Simulation summary

Ga3Al3N4As2 [P3m1]
functional: r²SCAN
density: 4.851 g/cm³
mean distance to the nearest neighbour: 2.023 Å
lattice constant a: 3.382 Å
lattice constant c: 17.14 Å
mean distance from the As site to its 4 nearest neighbours: 2.342 Å

delafossite CuScO2 [R-3m]
functional: r²SCAN
highest mode slope: 5.4 cm-1/GPa
highest mode Gruneisen parameter: 1.11
least Gruneisen parameter of modes from 50 cm-1: -0.3
bulk modulus: 143 GPa

RbKCaSnO4 [P2/m], (001) in-plane biaxial strain of +3%
functional: GGA-PBEsol
lowest optical phonon at the zone centre (negative if imaginary): 63.96 cm⁻¹
mean electronic relative permittivity: 3.804
long-wavelength refractive index (mean over directions): 1.950

Ba4GeSi [R-3m]
functional: r²SCAN
field gradient Vzz (Ge): 0.111 ×10²¹ V/m²
field gradient's asymmetry (Ge): 0.00
quadrupole coupling size (Ge): 0.525 MHz
highest NQR line (Ge): 0.088 MHz
field gradient Vzz (Si): -0.038 ×10²¹ V/m²
field gradient's asymmetry (Si): 0.00

FeAs2O [Pmc21], neutral Va_O center, periodic cell with 32 atoms
functional: r²SCAN+rVV10
net spin moment of the cell: 0.000 μB
largest spin moment on one atom: 3.322 μB

WCr [Pm-3m]
functional: r²SCAN
formation energy: 0.1 eV/atom

ZnO [P63mc], electrons in the conduction band
functional: HSE06 + spin-orbit coupling
highest power factor over relaxation time (300 K): 2.0 ×10¹⁰ W/(m K² s)
highest power factor over relaxation time (600 K): 5.9 ×10¹⁰ W/(m K² s)
highest power factor over relaxation time (900 K): 11 ×10¹⁰ W/(m K² s)

ZnAsF5 [C2/c]
functional: r²SCAN
rms displacement along one axis at 298 K (Zn): 0.129 Å
rms displacement along one axis at 298 K (As): 0.129 Å
rms displacement along one axis at 298 K (F): 0.146 Å

Au(111) on Al2O3(100) (β-gallia structure)
functional: r²SCAN+rVV10
remark: this method failed a lab check: a work of adhesion's change between two substrates
work of separation: 0.530 J/m²
work of adhesion (at most twice the metal's surface energy): 0.530 J/m²
contact angle: 125 degrees
experimental value: Au on Al2O3 (α): work of adhesion = 0.53 J/m² (solid metal, hydrogen atmosphere, high temperature, contact angle)

URu2Si2 [I4/mmm]
functional: r²SCAN
colour CIELAB (L*): 77
colour CIELAB (a*): -3
colour CIELAB (b*): 4
colour CIELAB (C*): 4

a-Hf–Si–Mg–O (20.3 at.% Hf, 8.5 at.% Si, 6.8 at.% Mg and 64.4 at.% O)
functional: r²SCAN+rVV10
remark: a learned potential made the glass
Cahill-Pohl minimum thermal conductivity at 300 K: 0.95 W/(m K)
Cahill-Pohl minimum thermal conductivity at high temperature: 1.1 W/(m K)
longitudinal speed of sound: 4.98 km/s
transverse speed of sound: 2.57 km/s

Sc3C4 [Cmcm]
functional: r²SCAN
density: 3.60 g/cm³
energy above competing phases: -3 meV/atom
cohesive energy: 6.63 eV/atom
states at Fermi level: 0.29 per eV per atom

CaRu2O6 [P-31m], absolute temperature 300 K
functional: r²SCAN
median speed (heat carriers along the worst direction): 1.6 km/s
median lifetime (heat carriers along the worst direction): 13 ps

RbAgCoBr5 [C2/c]
functional: r²SCAN+U+rVV10
field gradient Vzz (Rb): 2.53 ×10²¹ V/m²
field gradient's asymmetry (Rb): 0.20
quadrupole coupling size (Rb): 8.16 MHz
highest NQR line (Rb): 4.11 MHz
field gradient Vzz (Ag): -4.19 ×10²¹ V/m²
field gradient's asymmetry (Ag): 0.60

MgSc2SnO6 [R3], holes
functional: HSE06 + spin-orbit coupling
Seebeck coefficient at 900 K (doping 1e+18 per cm³): 896 μV/K
Seebeck coefficient at 900 K (doping 1e+19 per cm³): 697 μV/K
Seebeck coefficient at 900 K (doping 1e+20 per cm³): 499 μV/K
Seebeck coefficient at 900 K (doping 1e+21 per cm³): 300 μV/K

MgMoCo [F-43m]
functional: r²SCAN
density: 6.32 g/cm³
energy above competing phases: 586 meV/atom
cohesive energy: 3.44 eV/atom
states at Fermi level: 1.14 per eV per atom